Simulation summary

Calculations on hexagonal LaCo2Al9 (P6/mmm, No. 191) with r²SCAN yield a hull distance of 0.0 meV atom⁻¹, a cohesive energy E_c of 4.23 eV/atom, a density of states at the Fermi energy of 0.30 per eV per atom, a bare electronic specific heat coefficient γ of 8.4 mJ/(mol K²) and a ρ_calc of 4.06 g/cm^3.